With LDA, we obtain for cubic calcium fluoride a lowest zone-center optical phonon frequency (negative if imaginary) of 282.1 cm⁻¹.

With HSE06, we obtain for the potassium hexabromoosmate (001) surface (C2/m) (11.9-Å-thick slab) a calculated bandgap of 1.38 eV.

With r2SCAN+rVV10 shifted to the HSE06 gap, we obtain for CaTl$_{2}$RbCl$_{5}$ (Immm) a zero-frequency electronic refractive index of 1.79, an optical dielectric constant of 3.20, a refractive index at 589 nm of 1.83, a long-wavelength Δn of 0.056, a birefringence at a wavelength of 589 nm of 0.062 and a reciprocal dispersive power of 27.

Calculations on FeGe$_{2}$O$_{4}$ (Imma) with r2SCAN+U yield a dE_g/dP of 0.1 meV/GPa, a calculated band-gap deformation potential dE_g/d ln V of -0.02 eV, a calculated change in the smallest direct energy gap per unit volumetric strain of 1.53 eV, a fractional change in magnetic moment per fractional change in volume of 0.03 and an inverse volume compressibility of 133 GPa.

Calculations on MoReS$_{3}$Te (P3m1) with rev-vdW-DF2 yield a lowest zone-center optical phonon frequency (negative if imaginary) of 20.20 cm⁻¹.

With r²SCAN, we obtain for Ga$_{2}$Pt$_{3}$Mg$_{3}$ (P6$_{3}$/mcm) a Ga–Ga nearest-neighbor distance of 2.61 angstrom, a NN Mg–Pt separation of 2.68 angstrom and a NN Pt–Ga separation of 2.68 angstrom.

With r²SCAN, we obtain for CuPd$_{5}$Sc$_{6}$ (Immm) a maximum ρλ over the transport axes of 10.6 ×10⁻¹⁶ Ω m².

Calculations on C$_{18}$H$_{13}$NO (C2/c) with r2SCAN+rVV10 yield a bulk modulus B$_{0}$ of 12 GPa.

Calculations on Ca4Cu2Zn3 (C2/m) with r²SCAN yield a calculated bandgap of 0.00 eV.

Calculations on CePbTlBr$_{6}$ (P$\bar{3}$1c) with r2SCAN+U yield a formation energy from the elements of -1.56 eV per atom.

With PBEsol, we obtain for FeCo5 (P-62m) a volumetric mass density of 9.232 g/cm3, an average nearest-neighbor distance ⟨d$_{NN}$⟩ of 2.452 angstrom, an a of 4.261 angstrom, a length of lattice vector c of 4.010 angstrom and a mean Fe-site bond distance (CN = 12) of 2.462 angstrom.

Calculations on CaBi2O4 (Pnma) with r²SCAN yield a per-atom electron population of the occupied Bi(6s) states of 1.7, a centre of gravity of the occupied Bi 6s states with respect to the top of the valence band of -8.68 eV, a per-atom electron population of the occupied Bi(6p) states of 1.4, a centre of gravity of the occupied Bi 6p states with respect to the top of the valence band of -4.10 eV, a per-atom electron population of the occupied O(2p) states of 5.1 and a centre of gravity of the occupied O 2p states with respect to the top of the valence band of -2.73 eV.

Calculations on Be substituting for Pt (site 3 of 3) in Pt3Al (P4/mbm) (1 in 24) with HSE06 yield an electronic DOS in a window of about ±0.4 eV centered on the Fermi energy of 0.352 states/eV per atom.

Calculations on the Cd(0001)–fluorite-type CdF$_{2}$(111) interface with r2SCAN+rVV10 (remark: this method failed a lab check: a work of adhesion's change between two substrates) yield a separation work of 0.56 J m⁻², a work of adhesion (capped at twice the metal surface energy) of 0.56 J m⁻² and a Young's contact angle of 77 degrees.

With r2SCAN+SOC, we obtain for AuCu$_{2}$SbS$_{4}$ (I$\bar{4}$2m) (remark: The undoped crystal's own electrons and holes change the coefficient by 10 μV/K or more up to 10²⁰ per cm³ at 300 K, up to 10²⁰ at 600 K and up to 10²¹ at 900 K, and the second set's often at heavier doping and lower temperature too. Those values hang on the overlap, and on giving electrons and holes the same relaxation time. r2SCAN can close a real gap. HSE06 gives these bands a gap of 0.34 eV) a S$_{undoped}$(300 K) of 1 μV K⁻¹, a S$_{undoped}$(600 K) of 7 μV K⁻¹ and a S$_{undoped}$(900 K) of 24 μV K⁻¹.

Calculations on ErCsSiS$_{4}$ (P2$_{1}$2$_{1}$2$_{1}$) (300 K) with r2SCAN+rVV10 yield a frequency below which phonons contribute 50% of κ$_{L}$ of 41 cm⁻¹ and a frequency below which phonons contribute 90% of κ$_{L}$ of 125 cm⁻¹.

Calculations on monoclinic AgCuGa₂Te₃S (Cm, no. 8) (biaxially strained by +3% in the (001) plane, cell otherwise fixed) with PET-MAD-S 1.6+D3(BJ) (machine-learned potential) (remark: without LO-TO splitting) yield a highest optical phonon frequency at Γ of 281 cm⁻¹.

Calculations on ZrOs on AlGaN2(10-10) with r2SCAN with HSE06 band edges (remark: this method failed its lab check) yield a barrier height Φ$_{Bn}$ of 1.01 eV and a barrier height Φ$_{Bp}$ of 3.18 eV.

With r2SCAN+rVV10, we obtain for C$_{2}$H$_{2}$KN$_{9}$ (P2$_{1}$/c) a mean Bader charge on potassium atoms of 0.87 e, a mean Bader charge on carbon atoms of 1.61 e, a mean Bader charge on nitrogen atoms of -0.57 e and a mean Bader charge on hydrogen atoms of 0.51 e.

Calculations on electrons in the conduction band of LaCaON (P4/mmm) with r2SCAN+SOC (remark: The undoped crystal's own electrons and holes change the coefficient by 10 μV/K or more up to 10¹⁹ per cm³ at 600 K and up to 10¹⁹ at 900 K, and the second set's often at heavier doping and lower temperature too. Those values hang on the gap, and on giving electrons and holes the same relaxation time. r2SCAN usually makes a gap too narrow. HSE06 gives these bands a gap of 0.90 eV) yield a thermoelectric power (TEP) at 900 K with doping of 1e+18 per cubic centimetre of -86 μV K⁻¹, a thermoelectric power (TEP) at 900 K with doping of 1e+19 per cubic centimetre of -170 μV K⁻¹, a thermoelectric power (TEP) at 900 K with doping of 1e+20 per cubic centimetre of -198 μV K⁻¹ and a thermoelectric power (TEP) at 900 K with doping of 1e+21 per cubic centimetre of -92 μV K⁻¹.

With r2SCAN+rVV10, we obtain for WO$_{9}$S$_{2}$ (P2$_{1}$/c) an electron effective mass m* of 13.00 mₑ.

Calculations on Cr$_{2}$V (Cmcm) with r²SCAN yield a free-carrier plasma frequency of 4.60 eV, a root-mean-square Fermi velocity of 3.94 ×10⁵ m/s, a ρ$_{0}$ × λ of 10.3 ×10⁻¹⁶ Ω m², a minimum plasma energy ħω_p of 3.28 eV, a maximum plasma energy ħω_p of 5.40 eV and a ρ$_{0λ}$ along the best axis of 7.10 ×10⁻¹⁶ Ω m².

Calculations on Na8TiAs4 (Fd-3m) with r²SCAN yield a shear elastic modulus of 15.5 GPa, an elastic modulus of 39.1 GPa, a lateral contraction ratio ν of 0.26, a volumetric mass density of 2.73 g/cm3, an inverse volume compressibility of 27.4 GPa and a universal elastic anisotropy (A$_{U}$) of 0.29.

With r²SCAN, we obtain for IrGaCa$_{2}$O$_{6}$ (P2$_{1}$/c) a stiffness matrix element C$_{46}$ of -9.1 GPa.